First-principles data

compound & space group & functional & unit cell volume [Å³] & number of formula units Z \\
\hline
α-MoO$_3$ & Pnma & r²SCAN & 208.0 & 4 \\
BaSrPdAg & Amm2 & r²SCAN & 250.4 & 2 \\